{"formula": "ScTi₄N₅", "sg": "No. 71", "xc": "hybrid DFT (HSE06)", "calculated energy gap [eV]": 0.00}
{"formula": "AgMo₂O₂(PO₄)(P₂O₇)", "sg": "No. 14", "xc": "r2SCAN+U", "calculated direct band gap [eV]": 2.44}
{"formula": "AuZn₂", "sg": "No. 139", "xc": "DFT (r2SCAN)", "reflectivity (450 nm) [%]": 64, "reflectivity (550 nm) [%]": 63, "reflectivity (633 nm) [%]": 83, "reflectivity (650 nm) [%]": 84}
{"formula": "Ba₇H₁₂F₂", "sg": "No. 174", "xc": "hybrid DFT (HSE06)", "calculated direct band gap [eV]": 4.49, "calculated Eg^SOC [eV]": 4.40}
{"formula": "zirconium(IV) molybdate", "sg": "No. 164", "case": "at 1.5 gigapascals", "xc": "hybrid DFT (HSE06)", "calculated minimum direct band gap [eV]": 4.570}
{"formula": "BiFe(BO₃)₂", "sg": "No. 148", "xc": "r2SCAN+U", "average Bi Bader charge [e]": 2.09, "average Fe Bader charge [e]": 2.02, "average B Bader charge [e]": 2.41, "average O Bader charge [e]": -1.49}
{"formula": "NaCdSi", "sg": "No. 129", "xc": "MACE-MPA-0 (machine-learned potential)", "formation enthalpy [eV per atom]": 0.10}
{"formula": "KZnUTe₃", "sg": "No. 11", "xc": "r2SCAN+rVV10", "average atomic basin volume of potassium from Bader analysis [Å^3]": 22.4, "average atomic basin volume of zinc from Bader analysis [Å^3]": 16.2, "average atomic basin volume of uranium from Bader analysis [Å^3]": 24.1, "average atomic basin volume of tellurium from Bader analysis [Å^3]": 46.9}
{"formula": "ZnBeSe2", "sg": "P-4m2", "xc": "TASK", "calculated energy difference ΔEg between the smallest direct and fundamental band gaps in TASK [eV]": 0.05}
{"formula": "Ba4Cd3Tl", "sg": "I4/mmm", "xc": "DFT (r2SCAN)", "volume-normalised absorption cross-section of a small spherical particle in water over 400–700 nm [μm²/μm³]": 40, "volume-normalised absorption cross-section of a small spherical particle in water over 700–1350 nm [μm²/μm³]": 8.0}
{"formula": "lithium aluminum diselenide", "sg": "No. 33", "xc": "DFT (r2SCAN)", "root-mean-square displacement of lithium atoms along a at 298 K [Å]": 0.153, "r.m.s. amplitude of vibration of lithium parallel to the b axis at 298 K [Å]": 0.147, "rms thermal displacement of Li atoms parallel to c at 298 K [Å]": 0.155, "root-mean-square displacement of aluminum atoms along a at 298 K [Å]": 0.104, "r.m.s. amplitude of vibration of aluminum parallel to the b axis at 298 K [Å]": 0.106, "rms thermal displacement of Al atoms parallel to c at 298 K [Å]": 0.106}
{"formula": "Rh₆Sn₅B₂", "sg": "No. 189", "case": "(11-20)-oriented surface, Sn₂B₂ termination above 4 Rh", "xc": "DFT (r2SCAN)", "WF [eV]": 4.58}
{"formula": "Zr₃RhZn₂", "sg": "No. 123", "xc": "DFT (r2SCAN)", "spectral width of the hyperbolic regime [eV]": 0.00, "average interband dielectric loss factor ε″ over the 800–2500 nm band": 39}
{"formula": "Pd₂PtAl", "sg": "No. 69", "xc": "DFT (r2SCAN)", "single-crystal elastic constant C11 [GPa]": 213, "single-crystal elastic constant C12 [GPa]": 186, "single-crystal elastic constant C13 [GPa]": 173, "single-crystal elastic constant C22 [GPa]": 239, "single-crystal elastic constant C23 [GPa]": 156, "single-crystal elastic constant C33 [GPa]": 244}
{"formula": "Ti2Pt9Zn", "sg": "P4/mmm", "xc": "DFT (r2SCAN)", "real part of the dielectric function at 633 nm": 15, "ε2 at 633 nm": 45}
{"formula": "ordered Cd₀.₇₅Zn₀.₂₅Pt", "sg": "No. 139", "xc": "hybrid DFT (HSE06)", "lowest zone-center optical phonon frequency (negative if imaginary) [cm^-1]": 69.98}